Computed values

According to r²SCAN+U, CuLuO₂ (No. 194) (temperature: 300) has a maximum directional κL at 300 K from the r2SCAN+U phonon Boltzmann transport equation of 23.91 W/mK, an average κL at 300 K without isotope scattering (r2SCAN+U, phonon BTE) of 21.99 W/mK, a relative weight of four-phonon processes in the scattering of heat-conducting phonons at 300 K (r2SCAN+U Boltzmann transport) of 9.8 %, a phonon mean free path at 50% cumulative lattice thermal conductivity at 300 K (BTE, r2SCAN+U) of 175.7 nm, an a-axis lattice thermal conductivity κ_lat at 300 K (r2SCAN+U, phonon BTE) of 20.60 W/mK and a b-axis κL at 300 K from the phonon BTE with r2SCAN+U of 20.60 W/mK.